Computed values

## YPd5Al2 [I4/mmm], face: (0 0 1)
r2SCAN results
mean surface energy of the equilibrium shape: 1.63 J/m²
share of the equilibrium shape on its main form of face: 41 %
flatness of the equilibrium shape: 1.04
elongation of the equilibrium shape: 1
sphericity of the equilibrium shape: 0.95
formation energy of a 5 nm particle: -0.755 eV per atom